Calculated properties

r²SCAN+rVV10 run on HgBiSb (No. 12) finished: mass per unit volume = 9.72 g/cc
a learned potential run on a-SiO₂-Al₂O₃-TiO₂ (24.2 mol% Al₂O₃ and 9.9 mol% TiO₂, balance SiO₂) finished: ρ_mass = 2.441 g/cc, atomic density (N) = 70.944 atoms/nm³, ⟨CN_cation⟩ = 4.143
a learned potential run on a-Ge₂₁Se₆₃.₂Te₁₅.₈ finished: ρ_mass = 4.269 g/cc, atomic density (N) = 30.132 atoms/nm³, average coordination number = 2.435
r²SCAN run on Si₄C₃NF (No. 62) finished: mass per unit volume = 3.01 g/cc, E_hull (compound itself excluded from the hull) = 56 meV atom⁻¹, atomization energy per atom = 6.11 eV per atom
r²SCAN run on Al₂₅Nb₉Ni₆₁Ta₅ metallic glass (remark: a learned potential made the glass; some cells are partly ordered) finished: dens. = 8.02 g/cc
r²SCAN run on Mg7B (P-3m1) finished: mass per unit volume = 1.88 g/cc, E_hull (compound itself excluded from the hull) = 8 meV atom⁻¹, atomization energy per atom = 2.30 eV per atom, electronic density of states at the Fermi level N(E_F) = 0.30 per eV per atom
a learned potential run on a-SiO₂-Ta₂O₅ (28.2 mol% Ta₂O₅, balance SiO₂) finished: ρ_mass = 4.252 g/cc, atomic density (N) = 63.019 atoms/nm³, ⟨CN_cation⟩ = 4.528
rev-vdW-DF2 run on KCdInSb2 (Pnma) finished: mass per unit volume = 4.96 g/cc, E_hull (compound itself excluded from the hull) = 27 meV atom⁻¹, electronic density of states at the Fermi level N(E_F) = 0.05 per eV per atom
r²SCAN run on In₅P₃Te₃ (No. 7) finished: mass per unit volume = 5.22 g/cc, E_hull (compound itself excluded from the hull) = 16 meV atom⁻¹, atomization energy per atom = 3.03 eV per atom
r²SCAN+rVV10 run on a-SnO₂-In₂O₃-SiO₂ (29.3 mol% SiO₂ and 22 mol% In₂O₃, balance SnO₂) (remark: a learned potential made the glass) finished: dens. = 5.71 g/cc
r²SCAN run on PbGaO₂ (No. 166) finished: mass per unit volume = 9.09 g/cc, E_hull (compound itself excluded from the hull) = 152 meV atom⁻¹, atomization energy per atom = 4.30 eV per atom, electronic density of states at the Fermi level N(E_F) = 0.08 per eV per atom
r²SCAN+rVV10 run on Rb2PdCr2Te4 (P42/nnm) finished: mass per unit volume = 5.38 g/cc, E_hull (compound itself excluded from the hull) = 95 meV atom⁻¹, atomization energy per atom = 3.25 eV per atom, electronic density of states at the Fermi level N(E_F) = 0.58 per eV per atom